First-principles data

| Formula | Symmetry | Theory | Remark | net magnetic moment per f.u. [μB] |
|---|---|---|---|---|
| magnesium copper tungsten oxide (MgCuW2O8) | P2 | DFT (PBEsol) | another spin order may be lower | 1.00 |
| cadmium zinc telluride (CdZnTe2) | I-42d | r2SCAN meta-GGA | - | 0.00 |
| iron platinum germanide (FePtGe2) | P21 | r2SCAN meta-GGA | - | 0.00 |
| zinc beryllium telluride (Zn3Be2Te5) | C2 | HSE06 hybrid DFT | - | 0.00 |
| intermetallic Li2ReRu2Rh3 | P-6m2 | r2SCAN meta-GGA | the magnetic order is undecided | 0.44 |
| intermetallic MnFe2Ni | I4/mmm | PBEsol+SOC | doubtful | 1.88 |
| intermetallic SrMg2Pd | Cmcm | r2SCAN meta-GGA | - | 0.00 |
| niobium copper boride (Nb2Cu2B) | Cm | r2SCAN meta-GGA | - | 0.00 |
| cesium cadmium iron chloride (CsCdFe2Cl8) | P-1 | r2SCAN+U+rVV10 | - | 9.0 |
| intermetallic Lu5NiPb3 | P63/mcm | r2SCAN+rVV10 | - | 0.00 |
| nickel rhenium oxide (NiReO4) | C2/m | r2SCAN meta-GGA | - | 0.00 |
| Li3AgS2 | I-42d | r2SCANh | - | 0.00 |
| Ni3Sn-type La3Al | P63/mmc | r2SCAN meta-GGA | - | 0.00 |
| lanthanum iron boride (LaFeB) | I4/mmm | revTPSS | the magnetic order is undecided | 0.00 |
| bismuth copper oxide (BiCuO2) | C2/c | r2SCAN meta-GGA | - | 0.00 |
| MgTi2WN4 | P63/mmc | r2SCAN meta-GGA | - | 0.00 |
| intermetallic FeNi2Cu | I4/mmm | r2SCAN meta-GGA | - | 4.23 |
| intermetallic VMn2Bi3 | R-3c | r2SCAN+rVV10 | the magnetic order is undecided | 10.19 |
| AgFeSi2O6 | C2/c | r2SCAN meta-GGA | - | 0.00 |
| zinc gallium tin phosphide (ZnGa2SnP4) | Pmn21 | r2SCAN meta-GGA | - | 0.00 |
| ZrTiGe | I4/mmm | r2SCAN+rVV10 | - | 0.00 |
| Ti4Al2CN | P-3m1 | r2SCAN meta-GGA | - | 0.00 |
| intermetallic Pt2MnAl | I4/mmm | r2SCAN meta-GGA | - | 0.00 |
| intermetallic FePtAuCu | I-4m2 | DFT (PBEsol) | another spin order may be lower | 3.54 |
| strontium magnesium tungstate (Sr2MgWO6) | I4/m | r2SCAN+rVV10 | - | 0.00 |
| Pb7PtTi16O40 | Amm2 | r2SCANh | - | 0.00 |
| manganese cobalt boride (MnCoB2) | I-4m2 | DFT (PBE) | another spin order may be lower | 1.57 |
| magnesium tin selenide (Mg2SnSe4) | P2/m | r2SCAN meta-GGA | - | 0.00 |
| LaAg8Ga4 | I4/mcm | DFT (PBEsol) | - | 0.00 |
| CeFe2GeC | Cmcm | r2SCAN meta-GGA | - | 0.00 |
| CaPdBi2 | P4/nmm | r2SCAN+rVV10 | - | 0.00 |
| sulvanite (Cu3VS4) | - | r2SCAN+rVV10 | - | 0.00 |